First-principles data

- Gd2S3-type Y2O3 in Pnma: r2SCAN meta-GGA volume of the unit cell (20 atoms) 256.0 Å³
- S2SeSr3 in #164: PET-OMat-S (machine-learned potential) cell volume (Z = 1) 173.9 Å³
- N2NbTa in #187: DFT-LDA unit cell volume 42.02 Å³, number of atoms in the cell 4
- Mo3W in #129: DFT-LDA unit cell volume (8 atoms) 121.8 Å³
- EuHO5S in #14: r2SCAN meta-GGA cell volume V (Z = 4) 358.1 Å³
- MoO6W in #31: r²SCAN+rVV10 volume of the conventional unit cell (16 atoms) 196.6 Å³, volume per atom 12.29 Å³
- MgNaO6ScW in #4: r2SCAN meta-GGA volume of the unit cell 215.8 Å³, number of formula units Z 2, volume per atom 10.79 Å³
- BiVO4 in Pmn21: r2SCAN meta-GGA unit cell volume (12 atoms) 178.2 Å³
- Cr2FeMo in #166: DFT (PBEsol) unit-cell volume (hexagonal axes) 145.9 Å³, number of formula units Z 3
- Hg3Te2F2 in I213: DFT (PBEsol) conventional cell volume (28 atoms) 702.5 Å³
- Tl3(SeO3)F in R3m: r²SCAN+rVV10 volume of the unit cell (hexagonal axes) 485.3 Å³, number of formula units Z 3
- Ga3Ir2Pd in #123: DFT (PBEsol) volume of the unit cell (6 atoms) 83.94 Å³
- AlSb in #123: DFT (PBEsol) unit cell volume 44.28 Å³, number of atoms in the cell 2, volume per atom 22.14 Å³
- L12 Pd3Sc in #221: DFT (PBEsol) unit cell volume 61.42 Å³, number of formula units Z 1
- LiNd5Se8 in #82: r²SCAN+rVV10 unit-cell volume (Z = 2) 696.4 Å³
- AsBiSb2U2 in #115: PET-OMat-S (machine-learned potential) volume of the conventional unit cell 158.6 Å³, number of atoms in the cell 6
- Ga3In5Se8 in #156: r²SCAN+D3(BJ) volume of the conventional unit cell 442.7 Å³, number of atoms in the cell 16, volume per atom 27.67 Å³
- Hf4Pd4TlInSb2 in I-4: PET-OMat-S+D3(BJ) (machine-learned potential) cell volume 501.1 Å³, number of formula units Z 2, volume per atom 20.88 Å³
- GeO6SnZr in #102: r²SCAN+U+rVV10 cell volume (Z = 2) 203.8 Å³, volume per atom 11.32 Å³
- FeIr2Mg in #225: r2SCAN meta-GGA volume of the conventional unit cell (16 atoms) 223.0 Å³
- Al6Cu3Ni in #38: DFT (PBEsol) volume of the unit cell 269.5 Å³, number of formula units Z 2
- Sc2AsS in R-3m: HSE12s conventional cell volume (hexagonal axes) 227.3 Å³, number of formula units Z 3
- As2CeRu2 in #139: PET-OMat-S (machine-learned potential) volume of the unit cell 183.3 Å³, number of atoms in the cell 10, volume per atom 18.33 Å³
- CaO12Sr4Ta3 in #229: r2SCAN meta-GGA volume of the unit cell 548.4 Å³, number of formula units Z 2, volume per atom 13.71 Å³
- GaKSe4Si in #23: r²SCAN+rVV10 cell volume 398.4 Å³, number of atoms in the cell 14, volume per atom 28.46 Å³
- AlCr3Mg2S8 in #166: r2SCAN meta-GGA unit cell volume (hexagonal axes, Z = 3) 790.4 Å³
- Al4NbTa3V4 in #25: BEEF-vdW unit-cell volume 187.3 Å³, number of formula units Z 1
- BiLa5Ru2 in #140: r2SCAN meta-GGA volume of the conventional unit cell (Z = 4) 969.3 Å³
- N2NbO2Ta in #4: r2SCAN meta-GGA unit-cell volume 128.4 Å³, number of atoms in the cell 12, volume per atom 10.70 Å³
- AsN3Zr3 in #162: r2SCAN meta-GGA unit cell volume (Z = 2) 228.8 Å³
- L12 Fe3Pd: DFT-LDA unit-cell volume 47.40 Å³, number of formula units Z 1
- Bi2BrClS2 in #31: PBE+D3(BJ) unit cell volume 312.6 Å³, number of formula units Z 2